Computed values

When Ti4CrAlC2 (11-20) (space group P-6m2) (6.0 Å slab) is calculated with DFT-PBEsol (remark: doubtful), the surface formation energy is 2.39 J/m². When Ca2Pd2Ge (100) (space group Fdd2) (outermost layer half a plane of Ge, subsurface CaPd) is calculated with DFT (r2SCAN), the surface formation energy is 1.04 J/m². When C10H8Br4CdN2 (001) (space group P21/c) (outermost layer H, subsurface H) is calculated with r2SCAN+rVV10, the surface formation energy is 0.15 J/m². We ran r2SCAN+D3(BJ) on CsCuF3 (101) (space group P4/mbm) (11.7 Å slab) (remark: doubtful: it includes the strain energy of another functional's geometry) and found that its surface formation energy is 0.48 J/m². We ran r2SCAN+U on the (110) surface of ZnMnSi2O6 (space group C2/c) (ending in O over Mn) and found that its surface formation energy is 0.91 J/m². When the (100) surface of Rb2LiDyBr6 (space group Fm-3m) (ending in half a plane of Rb2Br2 over LiDyBr4) is calculated with r2SCAN+rVV10, the surface formation energy is 0.27 J/m². We ran r2SCAN+U+rVV10 on FeWCl6 (031) (space group Pmma) (remark: perhaps lowered by a distortion) and found that its surface formation energy is 0.13 J/m². We ran DFT (r2SCAN) on the (201) surface of PbTa2O6 (space group Pm) and found that its surface formation energy is 1.04 J/m². When the (11-22) surface of Cu3P (space group P63/mmc) is calculated with r2SCAN+rVV10, the surface formation energy is 0.81 J/m². We ran DFT (r2SCAN) on ZnPdP2O7 (010) (space group Imma) (remark: may be polar) and found that its surface formation energy is 1.84 J/m². When the (10-14) surface of ZnScAlO4 (space group R3m) is calculated with DFT (r2SCAN), the surface formation energy is 1.58 J/m². We ran r2SCAN+rVV10 on Rb2HgI2Cl2 (10-1) (space group P21/m) and found that its surface formation energy is 0.17 J/m².